{"compound": "La4Nd2O9", "space_group": "P-3m1, no. 164", "system": "(0001) surface plane", "method": "DFT (r2SCAN)", "remark": "about 0.4 eV less on a face of like energy; 4f levels left out", "surface semilocal ionisation energy [eV]": 5.70, "surface semilocal electron affinity [eV]": 1.47}
{"compound": "Ni6O17V2W2", "space_group": "R32, no. 155", "system": "(0001) surface plane", "method": "r2SCAN+U+rVV10", "surface semilocal ionisation energy [eV]": 9.39, "surface semilocal electron affinity [eV]": 7.47}
{"compound": "GaLiO2", "space_group": "Pmc21, no. 26", "system": "(010) surface plane", "method": "r2SCAN+rVV10", "surface semilocal ionisation energy [eV]": 6.46, "surface semilocal electron affinity [eV]": 2.68}